DFT results

- Cs5 F2 O4 Ru1 (Amm2): r²SCAN+rVV10 total magnetic moment per atom 0.08 μB/atom